Formula	Space group	Case	Functional	Isomer shift against Ru metal (Ru) [mm/s]
La$_8$RuAg$_2$C	P$\bar{1}$	99Ru Mössbauer spectrum	r2SCAN	0.48